With DFT (PBE), we obtain for zinc-blende Sn$_{0.5}$Ge$_{0.5}$ a unit cell volume of 240.0 Å³ and a number of atoms in the cell of 8. Calculations on Sc2GaAlO6 in Cm with MACE-MPA-0 (machine-learned potential) yield a unit cell volume (20 atoms) of 221.3 Å³ and a volume per atom of 11.07 Å³.